DFT results

Calculations on Ca6LaTe8 [Fm-3m] with r²SCAN+rVV10 yield an E_F-referenced center of mass of the occupied Te 5p partial DOS of -1.38 eV.